Calculations on WTiSi (P3m1, #156) with PBE yield a formation energy of 0.04 eV/atom.
With PBE, we obtain for Ga<sub>3</sub>Ir<sub>3</sub>MoTi<sub>2</sub> (R-3c, #167) a formation energy of -0.55 eV/atom.
With r2SCAN, we obtain for AlV<sub>2</sub> (I4/mmm, #139) a volume of 14.1 Å³/atom.
With PBE, we obtain for a (001)-oriented Hf<sub>2</sub>MgO<sub>5</sub> surface (Cmcm, #63) (d<sub>slab</sub> = 10.5 Å) a surface ionization energy of 5.43 eV.
Calculations on PtZrTh (F-43m, #216) with r2SCAN yield a largest atomic moment of 0.53 μB, a magnetisation of 0.00 T, a size of the spin polarisation at Fermi level of 0.0 % and a lead of parallel spins over the best other order of -13 meV per magnetic atom.
Calculations on ordered Rb<sub>0.5</sub>K<sub>0.5</sub>GeI<sub>3</sub> (P1, #1) with HSE06 yield a calculated band gap of 2.27 eV.
Calculations on a 2D form of ordered MoS<sub>1.5</sub>Se<sub>0.5</sub> (P2/m, #10) (2 monolayers) with MACE-MPA-0+D3(BJ) (machine-learned potential) yield a cleavage energy of 0.56 J/m2.
With WC, we obtain for KO<sub>3</sub>Br (R3m, #160) a calculated smallest direct gap of 3.640 eV.
With r2SCAN, we obtain for Th<sub>2</sub>FeN<sub>4</sub> (I4/mmm, #139) a formation energy of -1.14 eV/atom.
With r2SCAN, we obtain for TlReO4 (P-4) a formation energy of -1.65 eV/atom.
With r²SCAN+rVV10, we obtain for KSbO<sub>3</sub> (Fd-3m, #227) a magnetic moment of 0.00 μB/atom.
Calculations on AlIn<sub>2</sub>N<sub>3</sub> (P-3m1, #164) with LDA yield a calculated band gap of 1.37 eV.